Calculated properties

compound & space group & theory & result \\
\hline
rhombohedral silver palladium aluminum oxide (AgPdAl$_2$O$_4$) & R-3m & r²SCAN & cell volume V (hexagonal axes, 24 atoms) 256.3 Å³; volume per atom 10.68 Å³ \\
monoclinic lithium lead oxide (Li$_2$PbO$_3$) & C2/c & HSE & cell volume V (Z = 8) 517.4 Å³; volume per atom 10.78 Å³ \\
orthorhombic Al$_2$OTe$_2$ & Imm2 & SCAN & cell volume V (10 atoms) 281.9 Å³ \\
monoclinic CsAgHfTe$_2$S & P2$_1$/m & r2SCAN+rVV10 & cell volume V (Z = 2) 360.8 Å³; volume per atom 30.07 Å³ \\